Calculated properties

crystal  symmetry  case  functional  specific surface energy [J/m²]
trigonal Sn₂In₅Sc₃Zn₂O₁₈(0001)  P3, No. 143  -  DFT (r2SCAN)  1.47
rhombohedral Ti₄C₃N(011̄8)  R3̄m, No. 166  -  r2SCAN+rVV10  1.94
orthorhombic Pd₄Ni₂Sc(171)  Cmmm, No. 65  -  DFT-PBEsol  1.83
Mn5Ge3  P63/mcm  (10-10) surface  DFT (r2SCAN)  1.38